Simulation summary

crystal & symmetry & functional & ρλ product along the least favorable axis [×10⁻¹⁶ Ω m²] \\
\hline
orthorhombic Ge4 Ho3 Pd4 & Immm & DFT (r2SCAN) & 24.8 \\
monoclinic In1 Pd2 Sr8 & C2/m & DFT (r2SCAN) & 40.1 \\